DFT results

Crystal	Symmetry	Method	Result
ZrVCo4	F-43m	DFT-r2SCAN	electron occupation of the 4d subshell per zirconium atom 3.3; occupied Zr 4d band centre relative to EF -2.52 eV; electron occupation of the 3d subshell per vanadium atom 3.9; occupied V 3d band centre relative to EF -1.39 eV; electron occupation of the 3d subshell per cobalt atom 7.8; occupied Co 3d band centre relative to EF -2.51 eV
Y3PtO	Cmcm	DFT-r2SCAN	electron occupation of the 4d subshell per yttrium atom 1.9; occupied Y 4d band centre relative to EF -2.24 eV; electron occupation of the 5d subshell per platinum atom 8.9; occupied Pt 5d band centre relative to EF -3.64 eV; electron occupation of the 2p subshell per oxygen atom 4.9; occupied O 2p band centre relative to EF -5.58 eV
Ba6IrAgAu2	R3	DFT-r2SCAN	electron occupation of the 5p subshell per barium atom 6.0; occupied Ba 5p band centre relative to EF -14.18 eV; electron occupation of the 5d subshell per iridium atom 8.9; occupied Ir 5d band centre relative to EF -1.84 eV; electron occupation of the 4d subshell per silver atom 9.9; occupied Ag 4d band centre relative to EF -4.89 eV
Ca2PaPuN4	P2/m	DFT-r2SCAN	electron occupation of the 5f subshell per plutonium atom 5.1; occupied Pu 5f band centre relative to EF -1.08 eV; electron occupation of the 2p subshell per nitrogen atom 4.1; occupied N 2p band centre relative to EF -3.28 eV
In4SnS8	R3m	DFT-r2SCAN	electron occupation of the 5s subshell per indium atom 0.9; In 5s-band center vs. VBM (occupied states) -5.77 eV; electron occupation of the 5p subshell per indium atom 1.5; electron occupation of the 5s subshell per tin atom 1.2; Sn 5s-band center vs. VBM (occupied states) -7.48 eV; electron occupation of the 5p subshell per tin atom 1.9
Sc4ZnC2S	P-6m2	DFT-r2SCAN	electron occupation of the 3d subshell per scandium atom 1.8; occupied Sc 3d band centre relative to EF -2.61 eV; electron occupation of the 3d subshell per zinc atom 10; occupied Zn 3d band centre relative to EF -7.18 eV; electron occupation of the 2p subshell per carbon atom 3.5; occupied C 2p band centre relative to EF -2.12 eV
CaYAuIn	P4mm	DFT-r2SCAN	electron occupation of the 5p subshell per indium atom 2.6; occupied In 5p band centre relative to EF -1.71 eV
PtAuSb	C2/m	DFT-r2SCAN	electron occupation of the 5p subshell per antimony atom 3.2; occupied Sb 5p band centre relative to EF -4.09 eV